Computed values

r2SCAN run on Sr3Al2Si2 (Immm, No. 71) finished: heat capacity at 50 K and constant volume = 52.5 J/(mol K), heat capacity at 100 K and constant volume = 108.5 J/(mol K), heat capacity at 200 K and constant volume = 149.8 J/(mol K), heat capacity at 298 K and constant volume = 162.4 J/(mol K), heat capacity at 600 K and constant volume = 171.5 J/(mol K), heat capacity at 1000 K and constant volume = 173.6 J/(mol K)